Calculated properties

formula  symmetry  system  method  remark  net spin moment at charge 0 [μ_B]
zinc-blende SiGe  F-43m  P on Si's site next to a vacancy of Si, an ordered alloy  HSE06  P_Si–v_Si can rearrange into a lower defect; another spin is within 0.1 eV  1